DFT results

P4/nmm Bi2OS2(001) on I-42m Cu2ZnSiTe4(001) by r²SCAN+rVV10 → work of separation 0.45 J/m², shortest distance across 2.26 Å
Ta3Si2 (211) in P4/mbm, no. 127 by r²SCAN+rVV10 → work function 4.3 eV
Ca2RhF8 in C2/m, no. 12 by r²SCAN shifted to the HSE06 gap → calculated onset above band gap 0.05 eV, onset of direct absorption at 10 per μm 2.37 eV, direct absorption at 589 nm 0.00 per μm, efficiency of an ideal solar cell 0.5 μm thick by direct absorption 6.7 %
SrCaSn2O6 in Pmn2_1, no. 31 by DFT-r2SCAN → refractive indices for light polarised (along a) 1.987, refractive indices for light polarised (along b) 1.994, refractive indices for light polarised (along c) 1.994